DFT results

Cs2K2ZnSb2 [#166] by SevenNet-0 (machine-learned potential) => lowest optical phonon at the zone centre (negative if imaginary) 28.07 cm⁻¹
Fe5Sn [P-3m1] by PBEsol => lowest optical phonon at the zone centre (negative if imaginary) 148.6 cm⁻¹
plutonium oxyfluoride [#129] by PBEsol => lowest optical phonon at the zone centre (negative if imaginary) 98.07 cm⁻¹
CaMg2H6 [#123], (110) biaxial strain, ε = +0.8% by PBEsol => lowest optical phonon at the zone centre (negative if imaginary) 146.7 cm⁻¹, mean electronic relative permittivity 4.033, long-wavelength refractive index (mean over directions) 2.008
InAlS3 [#161], uniaxial strain ∥ [0001]: -1.5% by PBEsol => lowest optical phonon at the zone centre (negative if imaginary) 86.29 cm⁻¹, mean lattice thermal conductivity at 300 K 4.187 W/(m K), lattice thermal conductivity across the c axis at 300 K 3.824 W/(m K), lattice thermal conductivity along the c axis at 300 K 4.914 W/(m K), mean lattice thermal conductivity at 300 K with a single isotope of each element 4.196 W/(m K)
RbNa2BN2 [#139] by PET-OMAD-S (machine-learned potential) => lowest optical phonon at the zone centre (negative if imaginary) 79.65 cm⁻¹, mean lattice thermal conductivity at 300 K 2.374 W/(m K), lattice thermal conductivity across the c axis at 300 K 2.690 W/(m K), lattice thermal conductivity along the c axis at 300 K 1.743 W/(m K), mean lattice thermal conductivity at 300 K with a single isotope of each element 2.375 W/(m K)
LaRu [#194] by HSEsol => lowest optical phonon at the zone centre (negative if imaginary) 57.84 cm⁻¹
Pd4Si [#65] by PBEsol => lowest optical phonon at the zone centre (negative if imaginary) 100.4 cm⁻¹